Simulation summary

formula & space group & method & ΔE_C (RPBE) [eV] \\
\hline
monoclinic Ga$_{2}$BaAs$_{2}$(1 2 1) & P2$_{1}$/c & RPBE & 4.18 \\